Simulation summary

Q: What does LDA give for MnFe2Al [Fm-3m] (remark: not the ground state)?
A: The lowest optical phonon frequency at Γ (imaginary shown as negative) is 241.9 cm^-1.